Calculated properties

## hexagonal Cd(10-10)/hexagonal BaNiO3(10-10) junction
r²SCAN+rVV10 results
shortest distance across: 2.30 Å
interface dipole: 1.51 eV